Simulation summary

At the r²SCAN level, ZnSc2PbO6 [P-6m2] shows a unit-cell volume (Z = 1) of 125.9 Å³.
According to r²SCAN, cubic Bi1 O3 Ra1 [Fm-3m] has a cell volume V of 685.2 Å³ and a number of formula units Z of 8.
At the PET-OMat-S (machine-learned potential) level, triclinic Cd1 Hg1 Mg1 Se1 Te2 [P1] shows a volume of the unit cell of 200.1 Å³ and a number of formula units Z of 1.
At the r2SCAN+rVV10 level, monoclinic C5H11CuNO7S [P21] shows a unit-cell volume of 465.4 Å³ and a number of atoms in the cell of 52.
At the r²SCAN level, monoclinic Ba3 Bi1 O5 [C2/m] shows a conventional cell volume (Z = 4) of 709.6 Å³.
At the MEAM (force field) level, zinc-blende AlN shows a volume of the unit cell of 83.17 Å³ and a number of atoms in the cell of 8.
At the GGA-PBEsol level, orthorhombic Co3 Fe5 Ni1 Pt1 [Amm2] shows a unit cell volume (20 atoms) of 226.3 Å³ and a volume per atom of 11.32 Å³.
At the GGA-PBEsol level, monoclinic F2 Ge1 Si1 Sr2 [Cm] shows a unit cell volume (12 atoms) of 241.5 Å³.